Crystal  Space group  System  measured  Functional  Remark  Result
Li3InSb2  Ibam  -  -  r2SCAN  -  calculated Eg (with SOC) 0.00 eV
Sr7O(BO3)4  C2/c  -  -  HSE06  -  calculated smallest direct gap 5.77 eV; calculated Eg (with SOC) 5.77 eV
CsAg₂F₆  R3̄  -  -  r²SCAN shifted to the HSE06 gap  -  ordinary-ray index of refraction at a wavelength of 589 nm 1.15; refractive index n in the crystallographic c direction at λ = 589 nm 0.00
W₄Mo₅  I4/mmm  -  -  r2SCAN  -  DOS at the Fermi level 0.44 per eV per atom
WCr  Pm-3m  -  -  r2SCAN  -  ratio of absorption cross-section to particle volume for a small sphere suspended in water at wavelengths of 400 to 700 nm 8.6 μm²/μm³; ratio of absorption cross-section to particle volume for a small sphere suspended in water at wavelengths of 700 to 1350 nm 3.3 μm²/μm³
Ca₂Ge₇O₁₆  P4̄b2  Ge self-interstitial  -  DD-RSH-CAM  further charges may be stable  (2+/4+) defect level above the top of the valence band 3.90 eV; (2+/4+) defect level below the bottom of the conduction band 3.44 eV; (0/2+) defect level above the top of the valence band 4.80 eV; (0/2+) defect level below the bottom of the conduction band 2.53 eV
KAg2SnF8  P2/m  -  -  r2SCAN  -  mean K Bader volume 18.5 Å3; mean Ag Bader volume 18.7 Å3; mean Sn Bader volume 9.3 Å3; mean F Bader volume 14.7 Å3
VTe₂  C2/m  -  -  r²SCAN+rVV10  -  resistivity × MFP, worst axis 52.4 ×10⁻¹⁶ Ω m²; transport spin polarisation -34 %
Sc₂AlN  P6₃/mmc  -  -  HSE06  -  softest optical mode frequency at q = 0 (negative if unstable) 89.26 1/cm
SrRh₆Se₈  R3̄  -  -  r2SCAN  -  resistivity × MFP, worst axis 66.1 ×10⁻¹⁶ Ω m²
Pt4AlGa3Ge4  P-43m  -  -  vdW-DF2  -  density of electronic states g(E) within roughly 0.4 eV on either side of the Fermi level 0.397 states/eV per atom
ordered Cd₀.₅Hg₀.₅O  P6₃/mmc  -  -  PBEsol  -  E_form -0.7 eV atom⁻¹
ScAl3N4  Amm2  start: r²SCAN, carriers: electrons  -  G0W0@r²SCAN, with spin-orbit coupling where it matters, at 300 K  -  n-type DOS effective mass md* at the G₀W₀ level 0.65 m_e
IrPt₅  C2/m  -  -  r2SCAN  -  ratio of absorption cross-section to particle volume for a small sphere suspended in water at wavelengths of 400 to 700 nm 9.5 μm²/μm³; ratio of absorption cross-section to particle volume for a small sphere suspended in water at wavelengths of 700 to 1350 nm 1.7 μm²/μm³
orthorhombic perovskite CaCrO₃  -  -  -  r²SCAN+U  -  volume 10 Å³ per atom
AgCuIn2S4  I-4  at 4 GPa  -  HSE06  -  calculated band-gap energy 1.4 eV
Tm₂CrS₄  Pca2₁  -  -  r2SCAN  -  mean Tm Bader volume 14.3 Å3; mean Cr Bader volume 11.8 Å3; mean S Bader volume 25.8 Å3
Bi₂Ge₂O₇  Fd3̄m  +2.4% [001] uniaxial strain, lateral dimensions fixed  -  PBEsol  doubtful  orientationally averaged effective hole mass (harmonic average) 2.614 m_e
LiNbRhIn  F4̄3m  -  -  LDA  doubtful  orientationally averaged effective hole mass (harmonic average) 0.282 m_e
NiPS3  C2/m  -  band gap = 1.6 eV (monoclinic, approximate)  HSEsol  -  calculated smallest direct gap 2.98 eV
3R-WS₂  R3m  uniaxial [112̄0] strain of +2.4%  unstrained WS2 (3R, R3m): optical gap = 2.07 eV  r²SCAN+D3(BJ)  -  calculated band-gap energy 1.0 eV
Mg₃MnS₄  P2/c  -  -  r2SCAN  -  volume 18 Å³ per atom
Sn2O(CN2)  Pccn  interstitial H, in the growth that favours it most  -  r²SCAN with HSE06 band edges  -  defect formation enthalpy with the Fermi energy at midgap 1.50 eV
Ga3Al2P3Sb2  Imm2  (100) surface, 4.0 Å film  -  HISS  doubtful: it includes the strain energy of another functional's geometry  surface energy γ 0.6 J m⁻²